Computed values

r2SCAN0 run on cubic HfGeF6 in Fm-3m finished: magnetization M = 0.0 μB per atom
PBEsol run on MgHg4 in Im-3m finished: magnetization M = 0.0 μB per atom
r2SCAN run on rhombohedral NiCuAl2Si2 in R3m finished: magnetization M = 0.0 μB per atom
r2SCAN+rVV10 run on TlAuS2 in Cmcm finished: magnetization M = 0.0 μB per atom
r2SCAN run on rhombohedral tin monoselenide in R3m finished: magnetization M = 0.0 μB per atom
r2SCAN run on monoclinic Cs2SiSe3 in C2/m finished: magnetization M = 0.0 μB per atom
r2SCAN run on monoclinic CsInF2 in C2/c finished: magnetization M = 0.0 μB per atom
r2SCAN+rVV10 run on cubic Cs2CdPdCl6 in Fm-3m finished: magnetization M = 0.0 μB per atom